Simulation summary

Crystal & Space group & Method & Remark & Result & experimental value \\
\hline
Tl3Ca2PaSe6 & C2/m, monoclinic & r2SCAN+rVV10 & - & energy above hull 0.0 meV/atom; cohesive energy 4.32 eV/atom; density 6.65 g/cm³; formation energy with spin-orbit coupling -1.413 eV/atom & - \\
BaY6Si3B6O24F2 & P3m1, trigonal & DFT (r2SCAN) & - & energy above hull 0.0 meV/atom; cohesive energy 6.88 eV/atom; density 4.48 g/cm³ & - \\
KPb2CrBr8 & P2/m, monoclinic & r2SCAN+U+rVV10 & - & energy above hull 96 meV/atom; density 4.80 g/cm³; formation energy with spin-orbit coupling -1.061 eV/atom & - \\
KCo2Cl6 & C2/c & r2SCAN+U+rVV10 & - & energy above hull 146 meV/atom; density 2.42 g/cm³ & - \\
K2VSe2S & P-1 & r2SCAN+rVV10 & - & energy above hull 2 meV/atom; cohesive energy 3.84 eV/atom; density 3.05 g/cm³ & - \\
BaTa2O6 & P-31m, trigonal & DFT (r2SCAN) & - & energy above hull 17 meV/atom; cohesive energy 7.15 eV/atom; density 7.02 g/cm³; formation energy with spin-orbit coupling -3.263 eV/atom & BaTa2O6 (hexagonal, P6/mmm): density = 7.65 g/cm³ (experimental density) \\
Cs3Pr2ScSe6 & C2/m, monoclinic & r2SCAN+rVV10 & 4f levels left out & energy above hull 21 meV/atom; density 5.07 g/cm³ & - \\
La[B(OH)4](SO4)·H2O & P-1, triclinic & r2SCAN+rVV10 & - & energy above hull 0.0 meV/atom; cohesive energy 4.82 eV/atom; density 3.12 g/cm³ & - \\
C8H6N6NiZn & C2/c, monoclinic & r2SCAN+rVV10 & - & energy above hull 272 meV/atom; cohesive energy 4.96 eV/atom; density 1.81 g/cm³ & - \\
Na4FeO3 & Cc, monoclinic & r2SCAN+U & - & energy above hull 0.0 meV/atom; density 2.76 g/cm³ & density = 2.75 g/cm³ (single crystal) \\
Rb2SrCl6 & C2/m & r2SCAN+rVV10 & - & energy above hull 66 meV/atom; cohesive energy 3.28 eV/atom; density 2.79 g/cm³ & - \\
InNpO4 & Cmmm, orthorhombic & DFT (r2SCAN) & - & energy above hull 37 meV/atom; cohesive energy 5.69 eV/atom; density 8.38 g/cm³; formation energy with spin-orbit coupling -2.695 eV/atom & - \\